Computed values

Compound, Symmetry, Case, Method, Remark, Result
Zr4Sr3BaO12, "Pm, #6", hole carriers, r2SCAN + SOC, -, "S (600 K, doping 1e+18 cm⁻³) 843 μV K⁻¹; S (600 K, doping 1e+19 cm⁻³) 645 μV K⁻¹; S (600 K, doping 1e+20 cm⁻³) 447 μV K⁻¹; S (600 K, doping 1e+21 cm⁻³) 250 μV K⁻¹"
amorphous Ni56B23Mo21, -, -, DFT (r2SCAN), a learned potential made the glass; not converged, S(300 K) 1.3 μV K⁻¹
In2IrBa3, "C2/c, #15", -, DFT (r2SCAN), -, atomic volume 38 Å^3/atom
NbAs, "I4_1md, #109", -, HSE06 + SOC, -, "S (undoped, τ ∝ 1/DOS, 300 K) 40 μV K⁻¹; S (undoped, τ ∝ 1/DOS, 600 K) 31 μV K⁻¹; S (undoped, τ ∝ 1/DOS, 900 K) 24 μV K⁻¹"